According to r²SCAN+U, InMnAgCl6 (P42nm, tetragonal) has a field gradient Vzz (Ag) of 0.73 ×10²¹ V/m², a field gradient's asymmetry (Ag) of 0.52, a field gradient Vzz (Mn) of 1.28 ×10²¹ V/m², a field gradient's asymmetry (Mn) of 0.44, a quadrupole coupling size (Mn) of 10.2 MHz and a highest NQR line (Mn) of 2.97 MHz.
According to DFT (r2SCAN), TaAlSrO5 (C2/c, monoclinic) has a field gradient Vzz (Sr) of 11.8 ×10²¹ V/m², a field gradient's asymmetry (Sr) of 0.33, a quadrupole coupling size (Sr) of 86.7 MHz, a highest NQR line (Sr) of 14.3 MHz, a field gradient Vzz (Al) of -0.65 ×10²¹ V/m² and a field gradient's asymmetry (Al) of 0.88.
According to DFT (r2SCAN), AuPt4La2Ge3 (P-4m2, tetragonal) has a field gradient Vzz (La) of 2.75 ×10²¹ V/m², a field gradient's asymmetry (La) of 0.98, a quadrupole coupling size (La) of 13.7 MHz and a highest NQR line (La) of 2.63 MHz.
According to DFT (r2SCAN), CrPd3S4 (P-43m, cubic) has a field gradient Vzz (Cr) of 0.00 ×10²¹ V/m², a field gradient Vzz (S) of -5.15 ×10²¹ V/m², a field gradient's asymmetry (S) of 0.00, a quadrupole coupling size (S) of 8.64 MHz and a highest NQR line (S) of 4.32 MHz.
At the DFT (r2SCAN) level, Chevrel-phase Mo6AgS8 shows a field gradient Vzz (Ag) of -14.6 ×10²¹ V/m², a field gradient's asymmetry (Ag) of 0.00, a field gradient Vzz (Mo) of 2.19 ×10²¹ V/m², a field gradient's asymmetry (Mo) of 0.57, a quadrupole coupling size (Mo) of 1.16 MHz and a highest NQR line (Mo) of 0.331 MHz.
At the r²SCAN+rVV10 level, Cu2Tl2GeTe4 (Fmm2, orthorhombic) shows a field gradient Vzz (Tl) of 3.64 ×10²¹ V/m², a field gradient's asymmetry (Tl) of 0.87, a field gradient Vzz (Cu) of 1.45 ×10²¹ V/m², a quadrupole coupling size (Cu) of 7.70 MHz and a highest NQR line (Cu) of 3.86 MHz.
According to DFT (r2SCAN), Sr2AgAu3 (Cm) has a field gradient Vzz (Ag) of 6.92 ×10²¹ V/m² and a field gradient's asymmetry (Ag) of 0.20.
At the DFT (r2SCAN) level, AlHf2Si (Amm2, orthorhombic) shows a field gradient Vzz (Al) of 0.75 ×10²¹ V/m², a field gradient's asymmetry (Al) of 0.29, a quadrupole coupling size (Al) of 2.64 MHz, a highest NQR line (Al) of 0.780 MHz, a field gradient Vzz (Si) of -0.59 ×10²¹ V/m² and a field gradient's asymmetry (Si) of 0.33.
At the r²SCAN+rVV10 level, Cu3SbTe4 (I-42m, tetragonal) shows a field gradient Vzz (Sb) of -0.32 ×10²¹ V/m², a field gradient's asymmetry (Sb) of 0.00, a quadrupole coupling size (Sb) of 4.25 MHz, a highest NQR line (Sb) of 1.28 MHz, a field gradient Vzz (Te) of 53.6 ×10²¹ V/m² and a field gradient's asymmetry (Te) of 0.09.
At the DFT (r2SCAN) level, Ni4Hf3Si2 (P-62m, hexagonal) shows a field gradient Vzz (Hf) of 5.42 ×10²¹ V/m², a field gradient's asymmetry (Hf) of 0.44, a quadrupole coupling size (Hf) of 442 MHz, a highest NQR line (Hf) of 92.7 MHz, a field gradient Vzz (Si) of -1.54 ×10²¹ V/m² and a field gradient's asymmetry (Si) of 0.00.
At the DFT (r2SCAN) level, CuBa2PO (P21/m, monoclinic) shows a field gradient Vzz (O) of 3.19 ×10²¹ V/m², a field gradient's asymmetry (O) of 0.36, a quadrupole coupling size (O) of 1.97 MHz and a highest NQR line (O) of 0.578 MHz.
At the DFT (r2SCAN) level, Ca2CuFeO3S (P4/nmm) shows a field gradient Vzz (S) of 1.51 ×10²¹ V/m², a field gradient's asymmetry (S) of 0.00, a quadrupole coupling size (S) of 2.54 MHz and a highest NQR line (S) of 1.27 MHz.